derived from a search for surface states (r2SCAN) gives GaAl₇N₈ (Cm) (remark: may differ on a face or cut of like energy) a fraction of the bulk semilocal band gap retained at the surface of 67 %.